Computed values

r2SCAN predicts that Mg8Cu2Au in C2/m has a cell volume (22 atoms) of 415.4 Å³. SevenNet-l3i5 (machine-learned potential) gives CoAs2O6 in #162 a cell volume V (9 atoms) of 92.97 Å³ and a volume per atom of 10.33 Å³. PET-OMat-S (machine-learned potential) predicts that YIn3C3 in #194 has a unit cell volume (14 atoms) of 233.0 Å³. vdW-DF-C09 predicts that K4AuCuAsP in Cm has a cell volume (Z = 2) of 423.7 Å³ and a volume per atom of 26.48 Å³. r2SCAN predicts that Ir2Co5 in #12 has a volume of the conventional unit cell of 170.6 Å³, a number of formula units Z of 2 and a volume per atom of 12.18 Å³. PET-MAD-S 1.6+D3(BJ) (machine-learned potential) predicts that ZnCdSiF8 in #8 has a unit cell volume of 244.1 Å³ and a number of atoms in the cell of 22. CAM-B3LYP predicts that RbK2F3 in Immm has a cell volume (Z = 2) of 255.6 Å³ and a volume per atom of 21.30 Å³. HSE06 gives CaTa3ON5 in P31 a unit cell volume of 362.4 Å³, a number of formula units Z of 3 and a volume per atom of 12.08 Å³. r2SCAN+rVV10 gives CrAs2Se6 in #146 a unit cell volume (hexagonal axes) of 691.1 Å³ and a number of formula units Z of 3. vdW-DF-cx predicts that graphite (carbon) in #194 has a unit cell volume (4 atoms) of 34.02 Å³. r2SCAN+rVV10 gives C10H10I2N2Pd in C2/m a conventional cell volume (50 atoms) of 635.3 Å³. PBE gives Ni3Sb in #59 a unit cell volume (Z = 2) of 103.9 Å³. r2SCAN+rVV10 predicts that Ag3PdBr6Cl2 in #12 has a unit cell volume of 610.3 Å³ and a number of atoms in the cell of 24. MACE-MPA-0 (machine-learned potential) gives Ag2AuCu5 in #65 a volume of the conventional unit cell (16 atoms) of 229.7 Å³. r2SCAN+rVV10 predicts that EuGa2Se2S2 in #66 has a unit cell volume of 681.2 Å³ and a number of formula units Z of 4. r2SCAN+SOC gives Hf3In3Al2 in #189 a conventional cell volume of 163.2 Å³, a number of atoms in the cell of 8 and a volume per atom of 20.40 Å³. r2SCAN+rVV10 gives InZrSe3 in #164 a volume of the unit cell of 270.1 Å³ and a number of formula units Z of 2. TPSS predicts that MgPt2In in #139 has a unit cell volume (Z = 2) of 133.0 Å³. PBE+U predicts that CsCoAsO4 in #33 has a unit-cell volume of 531.7 Å³, a number of formula units Z of 4 and a volume per atom of 18.99 Å³. r2SCAN+U predicts that Mn7FeO16(NO2) in P1 has a cell volume V (Z = 1) of 277.8 Å³ and a volume per atom of 10.29 Å³. SevenNet-l3i5 (machine-learned potential) predicts that YInN2 in #141 has a cell volume of 224.2 Å³ and a number of formula units Z of 4. SCAN gives AgRhS2 in #160 a volume of the unit cell (hexagonal axes, Z = 3) of 216.3 Å³. HISS gives Ti2NiSi2 in #127 a volume of the unit cell of 134.1 Å³, a number of atoms in the cell of 10 and a volume per atom of 13.41 Å³. SevenNet-0 (machine-learned potential) gives La4Cu2O in #139 (remark: doubtful: it relaxed to a cell whose proportions differ from the given one's by over 8%) a unit cell volume of 361.9 Å³, a number of formula units Z of 2 and a volume per atom of 25.85 Å³. MEAM (force field) gives D03 triiron aluminide a cell volume V (16 atoms) of 190.9 Å³. r2SCAN+rVV10 gives BeAl2TeSe3 in #1 a unit cell volume (7 atoms) of 166.3 Å³. WC gives InAl2P3 in #156 a volume of the conventional unit cell (6 atoms) of 132.0 Å³. r2SCAN predicts that BaCaN4 in C2 has a unit cell volume of 186.5 Å³ and a number of formula units Z of 2. HISS predicts that A15 trimolybdenum silicide in #223 has a cell volume V of 113.6 Å³, a number of atoms in the cell of 8 and a volume per atom of 14.20 Å³. r2SCAN gives Y3ZnN in #63 a unit cell volume (Z = 4) of 428.8 Å³. r2SCAN gives HfZrIrW3 in R3m a volume of the unit cell (hexagonal axes) of 321.2 Å³, a number of formula units Z of 3 and a volume per atom of 17.84 Å³. HSE06 gives Ni7AuSn8 in #164 a cell volume V of 281.1 Å³ and a number of formula units Z of 1.